RuAl5 (I4/mcm)
functional: r2SCAN
mean Bader charge (Ru): -5.36 e
mean Bader charge (Al): 1.07 e

Na2Cu2TeSe (P-6m2)
functional: r2SCAN
mean Bader charge (Na): 0.86 e
mean Bader charge (Cu): 0.11 e
mean Bader charge (Te): -0.85 e
mean Bader charge (Se): -1.08 e

EuSbO4 (P2_1/c)
functional: r2SCAN
mean Bader charge (Eu): 2.14 e
mean Bader charge (Sb): 3.09 e
mean Bader charge (O): -1.31 e

SrMg2Cu (Cmcm)
functional: r2SCAN
mean Bader charge (Sr): 1.23 e
mean Bader charge (Mg): 0.80 e
mean Bader charge (Cu): -2.83 e

HfTiMnRu (F-43m)
functional: r2SCAN
mean Bader charge (Hf): 1.33 e
mean Bader charge (Ti): 1.31 e
mean Bader charge (Mn): -0.72 e
mean Bader charge (Ru): -1.91 e

SrCaAu4Sn2 (R-3m)
functional: r2SCAN
mean Bader charge (Sr): 1.43 e
mean Bader charge (Ca): 1.40 e
mean Bader charge (Au): -0.88 e
mean Bader charge (Sn): 0.34 e

NbRuGe (Pnma)
functional: r2SCAN
mean Bader charge (Nb): 1.23 e
mean Bader charge (Ru): -0.75 e
mean Bader charge (Ge): -0.48 e

CaNi6In6 (Immm)
functional: r2SCAN
mean Bader charge (Ca): 1.31 e
mean Bader charge (Ni): -0.38 e
mean Bader charge (In): 0.16 e

graftonite Fe3(PO4)2 (P2_1/c)
functional: r²SCAN+U
mean Bader charge (Fe): 1.53 e
mean Bader charge (P): 3.88 e
mean Bader charge (O): -1.54 e

NiF3 (C2)
functional: r²SCAN+U
mean Bader charge (Ni): 1.81 e
mean Bader charge (F): -0.60 e

SrSc4Ag5 (P4/mmm)
functional: r2SCAN
mean Bader charge (Sr): 1.23 e
mean Bader charge (Sc): 1.54 e
mean Bader charge (Ag): -1.48 e

microcline (KAlSi3O8)
functional: r2SCAN
mean Bader charge (K): 0.90 e
mean Bader charge (Al): 2.59 e
mean Bader charge (Si): 3.35 e
mean Bader charge (O): -1.69 e

Ir2ZnSn (I4/mmm)
functional: r2SCAN
mean Bader charge (Ir): -0.85 e
mean Bader charge (Zn): 0.65 e
mean Bader charge (Sn): 1.06 e

InRh4Te8 (F-43m)
functional: r²SCAN+rVV10
mean Bader charge (In): 0.68 e
mean Bader charge (Rh): -0.16 e
mean Bader charge (Te): -0.01 e

Na3VO4·3H2O (R3)
functional: r2SCAN
mean Bader charge (Na): 0.89 e
mean Bader charge (V): 2.24 e
mean Bader charge (O): -1.23 e
mean Bader charge (H): 0.62 e

InVTe2O8 (P21/c)
functional: r²SCAN+rVV10
mean Bader charge (In): 2.05 e
mean Bader charge (V): 2.27 e
mean Bader charge (Te): 2.47 e
mean Bader charge (O): -1.16 e

La3Co4Si4 (Immm)
functional: r2SCAN
mean Bader charge (La): 1.47 e
mean Bader charge (Co): -0.56 e
mean Bader charge (Si): -0.54 e

Y3Mg4Cu4 (Immm)
functional: r2SCAN
mean Bader charge (Y): 1.52 e
mean Bader charge (Mg): 1.32 e
mean Bader charge (Cu): -2.46 e

AcTl3 (Pm-3m)
functional: r2SCAN
mean Bader charge (Ac): 1.52 e
mean Bader charge (Tl): -0.51 e

TiCu3Ga (Cmcm)
functional: r2SCAN
mean Bader charge (Ti): 1.36 e
mean Bader charge (Cu): -0.42 e
mean Bader charge (Ga): -0.09 e

IrPt2Cu (Cmmm)
functional: r2SCAN
mean Bader charge (Ir): 0.00 e
mean Bader charge (Pt): -0.22 e
mean Bader charge (Cu): 0.45 e

dioptase (CuSiO3·H2O)
functional: r²SCAN+U
mean Bader charge (Cu): 1.29 e
mean Bader charge (H): 0.63 e
mean Bader charge (Si): 3.33 e
mean Bader charge (O): -1.47 e

Rb2Ac2NpS6 (C2/m)
functional: r²SCAN+rVV10
mean Bader charge (Rb): 0.82 e
mean Bader charge (Ac): 2.06 e
mean Bader charge (Np): 2.07 e
mean Bader charge (S): -1.31 e

RbInIBr (P4/mmm)
functional: r²SCAN+rVV10
mean Bader charge (Rb): 0.81 e
mean Bader charge (In): 0.69 e
mean Bader charge (I): -0.73 e
mean Bader charge (Br): -0.77 e

CuSnGeTe3 (P2_1/m)
functional: r²SCAN+rVV10
mean Bader charge (Cu): 0.17 e
mean Bader charge (Sn): 0.67 e
mean Bader charge (Ge): 0.44 e
mean Bader charge (Te): -0.43 e

Tl2Ta2O7 (Fd-3m)
functional: r2SCAN
mean Bader charge (Tl): 1.21 e
mean Bader charge (Ta): 3.05 e
mean Bader charge (O): -1.22 e

CoRh2Ir (I4/mmm)
functional: r2SCAN
mean Bader charge (Co): 0.51 e
mean Bader charge (Rh): -0.09 e
mean Bader charge (Ir): -0.32 e

Sc3GaN (Pm-3m)
functional: r2SCAN
mean Bader charge (Sc): 1.48 e
mean Bader charge (Ga): -2.36 e
mean Bader charge (N): -2.08 e

BiCuPdS3 (P2_12_12_1)
functional: r2SCAN
mean Bader charge (Bi): 1.23 e
mean Bader charge (Cu): 0.57 e
mean Bader charge (Pd): 0.29 e
mean Bader charge (S): -0.69 e

FeP2O7 (P2_1/m)
functional: r²SCAN+U
mean Bader charge (Fe): 2.12 e
mean Bader charge (P): 3.91 e
mean Bader charge (O): -1.42 e

MgCoSn3 (C2/m)
functional: r2SCAN
mean Bader charge (Mg): 1.52 e
mean Bader charge (Co): -1.07 e
mean Bader charge (Sn): -0.15 e

Sn2GeI6 (P-31m)
functional: r²SCAN+rVV10
mean Bader charge (Sn): 0.96 e
mean Bader charge (Ge): 0.76 e
mean Bader charge (I): -0.45 e